Simulation summary

Zr2Co2Au(100) [P4/mbm, No. 127], film 6.9 angstroms in thickness
functional: r²SCAN+rVV10
work function: 3.64 eV